Simulation summary

Cu$_{3}$Ag (space group P$\bar{1}$) was studied in r2SCAN meta-GGA, where its CIELAB lightness equals 86, its a* (CIELAB colour) equals 1, its color parameter b* equals 10 and its metric chroma C*$_{ab}$ equals 10.
Sc$_{2}$MgAl (space group Fm$\bar{3}$m) was studied in r2SCAN meta-GGA, where its CIELAB lightness equals 80, its a* (CIELAB colour) equals -3, its color parameter b* equals 4 and its metric chroma C*$_{ab}$ equals 5.
AlHf4N2S (space group P-6m2) was studied in r2SCAN meta-GGA, where its CIELAB lightness equals 77, its a* (CIELAB colour) equals 1, its color parameter b* equals -2 and its metric chroma C*$_{ab}$ equals 2.
Within r2SCAN meta-GGA, Zr$_{2}$Ir$_{3}$Ga (space group P6$_{3}$/mmc) is found to have a CIELAB lightness of 79, an a* (CIELAB colour) of 0.00, a color parameter b* of 3 and a metric chroma C*$_{ab}$ of 3.
Ag$_{2}$Au$_{5}$Sb (space group Cmmm) was studied in r2SCAN meta-GGA, where its CIELAB lightness equals 86, its a* (CIELAB colour) equals 1, its color parameter b* equals 9 and its metric chroma C*$_{ab}$ equals 9.
CaYAu2 (space group P4/mmm) was studied in r2SCAN meta-GGA, where its CIELAB lightness equals 72, its a* (CIELAB colour) equals 17, its color parameter b* equals 16 and its metric chroma C*$_{ab}$ equals 23.
Sr$_{3}$Au$_{4}$Al$_{4}$ (space group I$\bar{4}$3m) was studied in r2SCAN meta-GGA, where its CIELAB lightness equals 80, its a* (CIELAB colour) equals 2, its color parameter b* equals 1 and its metric chroma C*$_{ab}$ equals 2.
Sc$_{5}$Al$_{2}$Sn (space group I4/mcm) was studied in r2SCAN meta-GGA, where its CIELAB lightness equals 73, its a* (CIELAB colour) equals 4, its color parameter b* equals 1 and its metric chroma C*$_{ab}$ equals 4.